At the PBEsol+DMFT level, Nb4Cr2IrRh in P4/mmm shows a largest persistent d-electron local moment in the paramagnet of 0.093 Bohr magnetons, a maximum short-time (τ = 0) d-shell moment of 1.806 Bohr magnetons and a quasiparticle mass renormalization of 1.117. At the r2SCAN+rVV10 level, monoclinic Y4SbAsSe2 in P2/m shows an As NQCC (absolute value) of 11.8 MHz and a max. NQR freq. (As) of 6.00 MHz. At the DFT-r2SCAN level, hexagonal TmPtIn in P-62m shows a cell volume per atom of 20.9 Å³/atom. At the r2SCAN+rVV10 level, triclinic C13H14N2O3S in P-1 shows a 2p orbital population per N atom (occupied states) of 3.5, an occupied N 2p band centre relative to the VBM of -6.11 eV, a 3p orbital population per S atom (occupied states) of 4.4 and an occupied S 3p band centre relative to the VBM of -1.52 eV. At the r2SCAN with HSE06 band edges level, a bromine vacancy defect in trigonal Ba2(BO3)Br in P-3m1 shows a free-to-bound emission linewidth at 300 K (hole capture in charge state 0) of 0.48 eV. According to DFT-r2SCAN, a neutral titanium vacancy defect in orthorhombic Ca4Ti3O10 in Pbca (Wyckoff position 8c at (0.0, 0.01, 0.86), Ti-rich limit) has a variation of the total magnetic moment of 0.0 Bohr magnetons. According to DFT-r2SCAN, WPt2 in Immm (remark: without LO-TO splitting) has a top zone-centre optical mode of 188 cm^-1. According to DFT-r2SCAN, orthorhombic TiNbRh6In4 in Cmmm has a cell volume per atom of 16.3 Å³/atom. At the r2SCAN+U level, Mn4Ta2O9 in P-3c1 (at 600 K) shows a frequency below which phonons contribute 50% of κL in 100 nm grains of 62 cm^-1 and a frequency below which phonons contribute 90% of κL in 100 nm grains of 200 cm^-1. At the r2SCAN+SOC level, tetragonal ScZrCo2 in P4/mmm shows an orbital magnetic moment of cobalt with spins along c of 0.043 Bohr magnetons and a μ_orb of Co (spins ∥ a) of 0.043 Bohr magnetons. According to r2SCAN+SOC, a neutral Ti vacancy (site 1 of 2) in Ti2NAs in R3m (28-atom cell) has an electronic density of states near the Fermi level (within about 0.4 eV) of 0.430 states/eV per atom. According to r2SCAN+rVV10, triclinic C15H15NSe2 in P-1 has a cell volume per atom of 9.8 Å³/atom. According to DFT-HSE06, triclinic C16H48Si8 in P-1 has a theoretical minimum vertical gap between the valence and conduction bands of 4.46 eV and a bandgap calculated with spin–orbit coupling (SOC) of 4.44 eV. At the DFT-PBEsol level, tetragonal TiIr2Zn in P4/mmm shows a minimum optical phonon frequency ω_min at the Γ point (imaginary modes negative) of 129.1 cm^-1, a ρph(300 K) in the ab plane of 11.04 μΩ-cm, a c-axis electron-phonon resistivity at 300 K of 7.379 μΩ-cm, a λep of 0.082 and an electronic mean free path at T = 300 K of 38.02 nm. At the DFT-r2SCAN level, LiF (lithium fluoride) shows an E_form of -3.17 eV per atom. When LiF (Fm-3m) is measured, the formation enthalpy is -146.3 kcal/mol, or -3.172 eV/atom (rock-salt). At the DFT-r2SCAN level, hexagonal La3ZnAlS7 in P63 shows a 3p orbital population per S atom (occupied states) of 4.8 and an occupied S 3p band centre relative to the VBM of -1.83 eV. According to r2SCAN+SOC, rhombohedral CdSnAsP in R3m (remark: The undoped crystal's own electrons and holes change the coefficient by 10 μV/K or more up to 10²⁰ per cm³ at 300 K, up to 10²⁰ at 600 K and up to 10²⁰ at 900 K, and the second set's often at heavier doping and lower temperature too. Those values, of which some even have their sign reversed, hang on the overlap, and on giving electrons and holes the same relaxation time. r2SCAN can close a real gap. HSE06 gives these bands a gap of 0.05 eV) has an intrinsic Seebeck coefficient at 300 K with DOS scattering of -101 μV K⁻¹, an intrinsic Seebeck coefficient at 600 K with DOS scattering of -99 μV K⁻¹ and an intrinsic Seebeck coefficient at 900 K with DOS scattering of -85 μV K⁻¹. According to r2SCAN+SOC, electrons in monoclinic FeTa2S6 in Cm (remark: The undoped crystal's own electrons and holes change the coefficient by 10 μV/K or more up to 10¹⁸ per cm³ at 900 K, and the second set's often at heavier doping and lower temperature too. Those values hang on the gap, and on giving electrons and holes the same relaxation time. r2SCAN usually makes a gap too narrow) has a thermopower at 900 K for a doping level of 1e+18 cm⁻³ of -572 μV K⁻¹, a thermopower at 900 K for a doping level of 1e+19 cm⁻³ of -660 μV K⁻¹, a thermopower at 900 K for a doping level of 1e+20 cm⁻³ of -466 μV K⁻¹ and a thermopower at 900 K for a doping level of 1e+21 cm⁻³ of -270 μV K⁻¹. According to DFT-r2SCAN, Mg6Pd7Al16 in Fm-3m has a colour parameter L* of 83, an a* coordinate in CIELAB color space of 2, a color parameter b* of 4 and a C*ab of 4. According to r2SCAN+U, Cs2Mg2W3O12 in P213 has a net spin moment of 0.00 μB/atom. At the DFT-r2SCAN level, SrNi2IrGa4 in R-3m shows a spectral reflectance R(λ) at 450 nm of 42 %, a spectral reflectance R(λ) at 550 nm of 48 %, a spectral reflectance R(λ) at 633 nm of 55 % and a spectral reflectance R(λ) at 650 nm of 56 %. According to DFT-r2SCAN, tetragonal SrCu2GeP in I4mm has an ε″ (interband, 3 eV) of 13 and an ε″ (interband, 5 eV) of 8.2. At the r2SCAN+rVV10 level, triclinic GaAsSeS3 in P1 shows an energy above the hull (EAH) of 87 meV per atom, a cohesive energy Ec of 3.33 eV per atom and a crystallographic density Dx of 3.66 g/cm³. According to SOGGA, the neutral silicon self-interstitial in orthorhombic Sc2SiS in Cmcm (periodic cell with 32 atoms) has an electronic density of states near the Fermi level (within about 0.4 eV) of 0.496 states/eV per atom. According to DFT-r2SCAN, cubic Mo6GaGe in Pm-3 has a DOS(EF) of 0.50 per eV per atom. According to r2SCAN+U+rVV10, monoclinic MnGa2Br4Cl4 in C2/m has an electron effective mass at 2° from the normal to the bc plane of 0.46 mₑ, an effective electron mass in the b direction of 0.53 mₑ and an electron effective mass at 2° from the c axis of 0.82 mₑ. According to DFT-r2SCAN, tremolite Ca2Mg5Si8O22(OH)2 has an n-type DOS effective mass of 0.49 mₑ, an effective density of states in the conduction band at 300 K of 8.6e+18 cm^-3, an energy of the next conduction band above the lowest one of 1.44 eV, an effective mass (holes) of 5.0 mₑ, an effective hole mass for density of states calculations of 7.3 mₑ and a Nv at 300 K of 5e+20 cm^-3. At the DFT-r2SCAN level, SrIr4Si3 in P4/mmm shows an ε″ (interband, 0.5 eV) of 61, an ε″ (interband, 0.75 eV) of 51, an ε″ (interband, 1 eV) of 19, an ε″ (interband, 1.25 eV) of 14, an ε″ (interband, 1.5 eV) of 8.7 and an ε″ (interband, 2 eV) of 12. According to DFT-PBEsol, ScLa2Al2 in Cmmm has a cell volume per atom of 26.0 Å³/atom. At the DFT-r2SCAN level, tetragonal Li6FeN4 in P42/nmc shows a K/G of 1.18, a vl of 8.67 km/s, a transverse sound velocity of 5.47 km/s, an average sound velocity of 6.02 km/s, a Debye temperature θD of 861 K and a theoretical minimum κL of 2.5 W/(m·K). At the rVV10 level, trigonal W2Mo2S7Se in P3m1 (biaxial ε∥ = -1.5%, (0001) plane) shows a minimum optical phonon frequency ω_min at the Γ point (imaginary modes negative) of 17.00 cm^-1. According to DFT-r2SCAN, MnCu3 in P4/mmm has a largest site-resolved magnetic moment of 3.79 Bohr magnetons, a net magnetization of 0.00 T, a Fermi-level spin polarization magnitude of 0.00 % and a ferromagnetic stabilization energy relative to the lowest competing magnetic order of -118 meV per magnetic atom.